[vdW-DF2] Li3LuAs2 in P-3m1: unit cell volume = 108.4 Å³, number of atoms in the cell = 6
[HSE06 hybrid DFT] lithium silver tantalum selenide LiAg₂TaSe₄ in I4̄, #82: unit cell volume (Z = 2) = 422.2 Å³
[DFT (PBEsol)] HfCdGa2 in C2/m: unit cell volume (8 atoms) = 140.6 Å³
[DFT (PBEsol)] SrPbC₄N₄S₄ in C2, #5: unit cell volume (28 atoms) = 515.7 Å³
[rVV10] lead ferrotantalate (Pb₂FeTaO₆) in Pmm2, #25 (remark: not the ground state): unit cell volume = 132.9 Å³, number of formula units Z = 1, volume per atom = 13.29 Å³
[HSE06 hybrid DFT] CaPd2Sn in R-3m: unit cell volume (hexagonal axes) = 257.2 Å³, number of atoms in the cell = 12
[LAK] monoclinic lithium zirconium oxide: unit cell volume = 250.1 Å³, number of atoms in the cell = 24
[r2SCAN meta-GGA] Ti₃V₃MoMn intermetallic in R3̄, #148: unit cell volume (hexagonal axes) = 696.8 Å³, number of formula units Z = 6, volume per atom = 14.52 Å³
[r2SCAN+rVV10] Cd3(BO3)2 in P-1: unit cell volume (Z = 2) = 265.5 Å³
[r2SCAN meta-GGA] CaPtGeSi₂ in I4mm, #107: unit cell volume (Z = 2) = 183.5 Å³
[DFT (PBEsol)] YLuS3 in Cmcm: unit cell volume = 424.3 Å³, number of atoms in the cell = 20, volume per atom = 21.22 Å³
[r2SCAN+rVV10] MgSb₂Se₄ in Cmc2₁, #36: unit cell volume = 753.8 Å³, number of atoms in the cell = 28, volume per atom = 26.92 Å³